Computed values

Ga2SiGeTe2 [Cm] was studied in SCAN+rVV10, where its cell volume equals 324.8 Å³, its number of formula units Z equals 2 and its volume per atom equals 27.06 Å³.

Within r2SCAN meta-GGA, D019 MoIr3 is found to have a cell volume of 115.0 Å³, a number of atoms in the cell of 8 and a volume per atom of 14.38 Å³.

Al5P4As [I-4] was studied in GFN1-xTB (tight binding), where its cell volume equals 428.7 Å³ and its number of formula units Z equals 2.

Fe8Os8Al28Si3 [P2] was studied in r2SCAN meta-GGA, where its cell volume equals 625.1 Å³ and its number of atoms in the cell equals 47.